Computed values

r2SCAN predicts that La2AgAu4Ga3 (space group P-4m2) has a resistivity–mean free path product along the worst axis of 30.9 ×10⁻¹⁶ Ω m². r2SCAN predicts that LaPt2O4 (space group I41/a) has a C_abs/V of a small sphere in water (400–700 nm) of 4.8 μm²/μm³ and a C_abs/V of a small sphere in water (700–1350 nm) of 23 μm²/μm³.